DFT results

r²SCAN+U+rVV10 gives Mn₃IBr₇ in #8 a net magnetization of 0.48 T and a spin polarization at the Fermi level of 100 %.